First-principles data

With HSE06, we obtain for Tl2HgBe2F8 (R-3m) a calculated band-gap energy of 3.87 eV.